Simulation summary

crystal & symmetry & theory & remark & result \\
\hline
Tl3OF & P21/m & r2SCAN+rVV10 & - & b-axis electron effective mass 0.21 m0; electron effective mass at 2° from the c axis 0.60 m0; effective electron mass at 2° to the a* axis 4.1 m0 \\
TiSi/Si(111) Schottky contact, with interfacial N & - & r2SCAN with HSE06 band edges & this method failed its lab check & E$_{c}$ − E$_{F}$ at the interface 0.44 eV; E$_{F}$ − E$_{v}$ at the interface 0.68 eV \\
aurous iodide (AuI) & Cmcm & r2SCAN+D4 & - & total magnetic moment per atom 0.0 Bohr magnetons per atom \\
Al$_{0.9}$Ge$_{0.1}$O$_{1.55}$/GaN insulator-semiconductor interface & - & dielectric-dependent PBE0 & a learned potential made the glass & calculated gate dielectric bandgap 7.01 eV \\